formula	space group	functional	result
YScGaN<sub>3</sub>	Imm2, orthorhombic	DFT (PBEsol)	conventional cell volume (12 atoms) 141.5 Å³; volume per atom 11.79 Å³
Co<sub>2</sub>GeSi	P2<sub>1</sub>, monoclinic	CHGNet 0.3.0 (machine-learned potential)	conventional cell volume 93.08 Å³; number of atoms in the cell 8